{"formula": "Fe2B3", "sg": "P63/mmc", "xc": "r2SCAN meta-GGA", "unit cell volume [Å³]": 77.40, "number of formula units Z": 2}
{"formula": "monoclinic Pt2HfSe6", "sg": "No. 12", "xc": "optPBE-vdW", "unit cell volume [Å³]": 435.4, "number of atoms in the cell": 18}
{"formula": "B11 AgTi", "xc": "revPBE+D3", "unit cell volume (4 atoms) [Å³]": 64.84}
{"formula": "ZrC2O5", "sg": "P-1", "xc": "r²SCAN+rVV10", "unit cell volume [Å³]": 783.4, "number of formula units Z": 8}
{"formula": "orthorhombic ScYGe2", "sg": "No. 38", "xc": "r2SCAN meta-GGA", "unit cell volume (Z = 2) [Å³]": 167.8, "volume per atom [Å³]": 20.98}
{"formula": "rhombohedral Ni15Mo2Sr2", "sg": "No. 166", "xc": "r2SCAN meta-GGA", "unit cell volume (hexagonal axes) [Å³]": 757.0, "number of formula units Z": 3}
{"formula": "tetragonal RuLuCa2O6", "sg": "No. 123", "xc": "GGA-PBEsol", "unit cell volume (Z = 1) [Å³]": 131.1, "volume per atom [Å³]": 13.11}
{"formula": "monoclinic AuAgMo16", "sg": "No. 12", "xc": "GGA-PBEsol", "unit cell volume [Å³]": 560.3, "number of atoms in the cell": 36}
{"formula": "tetragonal Al4Nb2La", "sg": "No. 139", "xc": "MACE-MPA-0 (machine-learned potential)", "unit cell volume [Å³]": 272.2, "number of atoms in the cell": 14}
{"formula": "tetragonal Al3Pt4Ti", "sg": "No. 123", "xc": "MS2", "unit cell volume [Å³]": 116.4, "number of atoms in the cell": 8}
{"formula": "BaAg2SnS2Te2", "sg": "C2", "xc": "PET-MAD-S 1.6 (machine-learned potential)", "unit cell volume (Z = 2) [Å³]": 480.0, "volume per atom [Å³]": 30.00}
{"formula": "orthorhombic ZnNa2Po2", "sg": "No. 72", "xc": "r²SCAN+rVV10", "unit cell volume (20 atoms) [Å³]": 603.8}
{"formula": "tetragonal Rh2KAs2", "sg": "No. 139", "xc": "r2SCAN meta-GGA", "unit cell volume [Å³]": 214.4, "number of atoms in the cell": 10}
{"formula": "monoclinic Mg2BaSbAs", "sg": "No. 12", "xc": "DFT-LDA", "unit cell volume [Å³]": 561.6, "number of formula units Z": 4}
{"formula": "monoclinic TiCl4", "sg": "No. 14", "xc": "BEEF-vdW", "unit cell volume [Å³]": 685.0, "number of atoms in the cell": 20}
{"formula": "chalcopyrite SnZnN2", "xc": "r2SCAN meta-GGA", "unit cell volume [Å³]": 216.2, "number of atoms in the cell": 16}
{"formula": "trigonal W2ZrO8", "sg": "No. 164", "xc": "r²SCAN+rVV10", "unit cell volume (Z = 1) [Å³]": 166.3, "volume per atom [Å³]": 15.12}
{"formula": "LiIn2SbTe2", "sg": "I-4m2", "xc": "rev-vdW-DF2", "unit cell volume (Z = 2) [Å³]": 413.3}
{"formula": "trigonal Ga2AgAu2", "sg": "No. 164", "xc": "r²SCAN-L", "unit cell volume [Å³]": 96.72, "number of formula units Z": 1, "volume per atom [Å³]": 19.34}
{"formula": "tetragonal ZrOS", "sg": "No. 129", "xc": "r2SCAN meta-GGA", "unit cell volume [Å³]": 82.67, "number of formula units Z": 2}
{"formula": "monoclinic SnCu3Cs2F12", "sg": "No. 14", "xc": "r2SCAN meta-GGA", "unit cell volume [Å³]": 589.7, "number of formula units Z": 2, "volume per atom [Å³]": 16.38}
{"formula": "monoclinic TiBaP2", "sg": "No. 12", "xc": "TM", "unit cell volume (Z = 2) [Å³]": 177.7}
{"formula": "CaWO4", "sg": "I41/a", "xc": "HSE06 hybrid DFT", "unit cell volume (24 atoms) [Å³]": 315.8}
{"formula": "cubic Sr4GeP4", "sg": "No. 218", "xc": "r²SCAN+rVV10", "unit cell volume (Z = 8) [Å³]": 1945}